DFT results

| Formula | Symmetry | Theory | Total magnetic moment per atom [μB/atom] |
|---|---|---|---|
| PbLa3O6 | R-3 | HSE06 | 0.00 |